ordered Hf0.5Zr0.5C (space group P4/mmm) by r2SCAN → atomic volume 12.8 Å³/atom
Hf3Zr3IrAl2 (space group P-62m) by r²SCAN, at 300 K with vibrations → vibrationally corrected r²SCAN volume at 300 K 20.70 Å³/atom
Rb2PdS6 (space group P42/m) by HSE06 → calculated E_gap 1.96 eV
Li7N2Br (space group R-3m) by r²SCAN+rVV10 → mass per unit volume 2.10 g/cc, decomposition energy (negative if stable) 4 meV atom⁻¹, atomization energy per atom 2.96 eV/atom